Calculated properties

Crystal; Functional; Vertical distance across the interface [angstrom]
Cu (001)/HfC (110); r2SCAN+rVV10; 1.89